rSCAN gives InPd<sub>4</sub>Sr [F-43m] a cell volume V (24 atoms) of 452.4 Å³ and a volume per atom of 18.85 Å³.
PBEsol gives Co2Ir [P-6m2] (remark: not the ground state) a cell volume V of 71.34 Å³ and a number of formula units Z of 2.
MACE-MPA-0 (machine-learned potential) gives HfSiO<sub>4</sub> [Cmmm] a cell volume V of 122.3 Å³ and a number of formula units Z of 2.
PET-OMat-S+D3(BJ) (machine-learned potential) predicts that Ga<sub>2</sub>B<sub>3</sub>N<sub>4</sub>P [Imm2] has a cell volume V of 180.8 Å³ and a number of formula units Z of 2.
PET-MAD-S 1.6 (machine-learned potential) predicts that In [I4<sub>1</sub>/amd] has a cell volume V (4 atoms) of 107.7 Å³ and a volume per atom of 26.92 Å³.
HSE06 gives ZnLi<sub>2</sub>GeTe<sub>4</sub> [I-42m] a cell volume V (Z = 2) of 472.2 Å³.
r²SCAN-L gives RhIn2 [P4/mmm] a cell volume V of 64.53 Å³, a number of formula units Z of 1 and a volume per atom of 21.51 Å³.
PET-OMat-S (machine-learned potential) predicts that Pb<sub>3</sub>CdSe<sub>4</sub> [Pm-3m] has a cell volume V (Z = 1) of 229.2 Å³ and a volume per atom of 28.65 Å³.
r²SCAN gives SrCuAl2Si [C2] a cell volume V of 193.8 Å³ and a number of formula units Z of 2.
r²SCAN gives Ru<sub>2</sub>Ta<sub>3</sub> [P4/nmm] a cell volume V of 642.8 Å³ and a number of formula units Z of 8.
HSE12s gives PtPdLu<sub>2</sub>P<sub>2</sub> [Cm] a cell volume V (12 atoms) of 217.7 Å³.
PBEsol gives Au<sub>4</sub>PdLa<sub>8</sub> [R-3m] a cell volume V (hexagonal axes, 39 atoms) of 1255 Å³ and a volume per atom of 32.19 Å³.